We ran r2SCAN, quasi-harmonic to first order, at constant pressure, with the electrons' part, if any on Nb3Al2N (space group P4132) and found that its heat capacity at constant pressure at 300 K by r2SCAN is 129.6 J/(mol K). When tetragonal BeB2S4 (space group I-4) is calculated with r2SCAN, quasi-harmonic to first order, at constant pressure, with the electrons' part, if any, the heat capacity at constant pressure at 300 K by r2SCAN is 123.2 J/(mol K). When breithauptite (NiSb) (space group P63/mmc) is calculated with r2SCAN, quasi-harmonic to first order, at constant pressure, with the electrons' part, if any, the heat capacity at constant pressure at 300 K by r2SCAN is 49.4 J/(mol K). When NiSb (P63/mmc) is measured, the heat capacity is 49.7 J/(mol K) (B8, 298 K). We ran r2SCAN, quasi-harmonic to first order, at constant pressure, with the electrons' part, if any on cubic ordered Hf0.5Zr0.5Fe2 (space group F-43m) and found that its heat capacity at constant pressure at 300 K by r2SCAN is 71.1 J/(mol K).